Calculated properties

AsSeS (P21, monoclinic), hole-type charge carriers / r²SCAN + spin-orbit coupling (remark: The undoped crystal's own electrons and holes change the coefficient by 10 μV/K or more up to 10¹⁸ per cm³ at 900 K, and the second set's often at heavier doping and lower temperature too. Those values hang on the gap, and on giving electrons and holes the same relaxation time. r2SCAN usually makes a gap too narrow. HSE06 gives these bands a gap of 1.90 eV) / maximum S²σ/τ at 300 K 10 ×10¹⁰ W/(m K² s) / maximum S²σ/τ at 600 K 22 ×10¹⁰ W/(m K² s) / maximum S²σ/τ at 900 K 29 ×10¹⁰ W/(m K² s)
CaMg2Cu9 (R-3m) / DFT-r2SCAN / electron occupation of the 3d subshell per copper atom 9.8 / band center ε_3d − EF of occupied Cu states -3.17 eV